Calculated properties

We ran r2SCAN+U on the KV(SO4)2(100) surface (C2/m, monoclinic) (O termination above O) and found that its tensile surface stress averaged over directions is 0.5 N/m. When YVO4 (I41/amd) is calculated with r2SCAN+rVV10, the shear modulus is 53 GPa and the Young's modulus is 142 GPa. When it is measured, the Young's modulus is 133 GPa. We ran r²SCAN on BiCu2O4 (I41/a, tetragonal) and found that its electron density of states mass is 4.9 m_e, its effective density of conduction states at 300 K is 2.7e+20 per cm³, its distance to the next conduction band of its spin is 0.28 eV, its hole mass is 2.8 m_e, its hole density of states mass is 4.2 m_e and its effective density of valence states at 300 K is 2.2e+20 per cm³. When Na2BiSnBr8 (P2/m) is calculated with r2SCAN+rVV10, the energy above hull is 72 meV/atom, the cohesive energy is 2.74 eV/atom, the density is 4.42 g/cm³ and the formation energy with spin-orbit coupling is -1.032 eV/atom. When Ru3B (Cmcm) is calculated with r²SCAN, the resistivity times mean free path along worst axis is 13.1 ×10⁻¹⁶ Ω m². We ran r²SCAN on CsCd(NO2)3 (cesium cadmium nitrite) (R3, rhombohedral) and found that its electrons per atom (filled shells, O 2p) is 4.5 and its band centre from the valence band top (filled shells, O 2p) is -4.22 eV. When Sr2Cu2AsP (P-6m2, hexagonal) is calculated with r²SCAN, the permittivity at 633 nm (ε1) is 21 and the permittivity at 633 nm (ε2) is 8.0. When MgRu3Sb3 (P-4, tetragonal) is calculated with r2SCAN+rVV10, the magnetic moment is 0.0 μB/atom. We ran PET-OMat-S (machine-learned potential) on Ti6Si2P (P-62m) and found that its shear modulus (Hill average) is 86.54 GPa, its Young's modulus (Hill average) is 217.2 GPa, its elastic constant C11 is 270.3 GPa, its elastic constant C12 is 98.63 GPa, its elastic constant C13 is 95.55 GPa and its elastic constant C33 is 216.8 GPa. We ran r²SCAN on Y3Ru2Pd (P4/mmm, tetragonal) (remark: metallic, and in good metals electrons carry most of the heat) and found that its bulk over shear modulus is 2.37, its longitudinal sound speed is 4.68 km/s, its transverse sound speed is 2.43 km/s, its mean sound speed is 2.72 km/s, its Debye temperature is 298 K and its minimum lattice thermal conductivity is 0.72 W/(m K). When TaP2 (tantalum diphosphide) (C2/m, monoclinic) is calculated with r²SCAN, the formation energy is -0.8 eV/atom. When CaGeS2 (Fd-3m, cubic) is calculated with PBEsol, the elastic constant C44 is 28.89 GPa, the median energy of the optical transitions is 4.324 eV, the Poisson's ratio (Hill average) is 0.241, the longitudinal speed of sound in a polycrystal is 5.944 km/s, the transverse speed of sound in a polycrystal is 3.474 km/s and the elastic Debye temperature is 415.2 K. We ran r²SCAN on Ca2La3Sn3 (P63/mcm, hexagonal) and found that its bulk modulus is 45 GPa. We ran r2SCAN+U on LuNpO3 (Pnma, orthorhombic) and found that its mean Bader charge (Lu) is 2.15 e, its mean Bader charge (Np) is 2.11 e and its mean Bader charge (O) is -1.42 e. When Ba3ZnIn4 (Pmmn, orthorhombic) is calculated with r²SCAN, the plasma frequency is 2.00 eV, the rms Fermi velocity is 3.39 ×10⁵ m/s, the resistivity times mean free path is 53.5 ×10⁻¹⁶ Ω m², the lowest plasma frequency is 1.06 eV, the highest plasma frequency is 2.91 eV and the resistivity times mean free path along best axis is 34.9 ×10⁻¹⁶ Ω m². When Na2LiAgSe2 (Ibam, orthorhombic) is calculated with r2SCAN shifted to the HSE06 gap, the refractive index at long wavelengths is 2.29, the electronic permittivity is 5.25, the refractive index at 589 nm is 2.53, the birefringence at long wavelengths is 0.015, the birefringence at 589 nm is 0.101 and the onset of direct absorption at 1 per μm is 1.98 eV. We ran r²SCAN on LuCu2O4 (C2/c) and found that its percent change of axes for 1 percent of volume (a) is 0.40, its percent change of axes for 1 percent of volume (b) is 0.20 and its percent change of axes for 1 percent of volume (c) is 0.36. When Zn4SnGeO8 (C2/m, monoclinic) is calculated with PBEsol (remark: doubtful), the hole mass (harmonic mean over directions) is 2.453 m_e. When Cu2GeO3 (Cc, monoclinic) is calculated with r²SCAN (remark: signs depend on the cell's orientation), the piezoelectric strain coefficient (d31) is -3.6 pC/N, the piezoelectric strain coefficient (d32) is 1.3 pC/N, the piezoelectric strain coefficient (d33) is 2.5 pC/N and the piezoelectric strain coefficient (d35) is 7.5 pC/N. When Ba8Bi5S (I-4, tetragonal) is calculated with r2SCAN+rVV10, the electrons per atom (filled shells, S 3p) is 5.4 and the band centre from the Fermi level (filled shells, S 3p) is -2.48 eV. When GdBr2Cl (C2/m, monoclinic) is calculated with r2SCAN+rVV10, the energy above hull is 44 meV/atom, the cohesive energy is 4.41 eV/atom and the density is 4.27 g/cm³. When Cu2CdSnS2Se2 (C2, monoclinic) is calculated with M06-2X, the calculated smallest direct gap is 3.682 eV. When Ba2CuTaO6 (Fm-3m, cubic) is calculated with r²SCAN, the Neel temperature is 237 K, the mean field temperature is 323 K, the Curie Weiss temperature is -306 K, the magnon bandwidth is 99 meV and the fastest magnon speed is 69 km/s. We ran HSE06 on a vacant In site in wolframite indium tantalate (remark: further charges may be stable) and found that its transition level above valence band (+2/+1) is 1.26 eV, its transition level below conduction band (+2/+1) is 4.04 eV, its transition level above valence band (+1/-1) is 1.55 eV, its transition level below conduction band (+1/-1) is 3.75 eV, its transition level above valence band (-1/-3) is 1.62 eV and its transition level below conduction band (-1/-3) is 3.68 eV.